Computed values

HfPt$_6$Ti$_5$ in Cmmm was studied in r2SCAN meta-GGA, where its abs(m$_{spin}$) on Hf (SOC) equals 0.15 μ_B and its total spin moment (SOC included) equals 0.10 μB per formula unit.